First-principles data

According to PBE+D3(BJ), monoclinic Bi4SeS5 in Pm, no. 6 has a unit-cell volume (10 atoms) of 259.6 Å³.

According to PBEsol, orthorhombic GaScYN3 in Imm2, no. 44 has a unit cell volume of 141.5 Å³ and a number of formula units Z of 2.